1. CdMg4S4Se [I-4m2], -3% biaxial strain in the (110) plane: DFT-HSE06 computed lowest direct bandgap 3.605 eV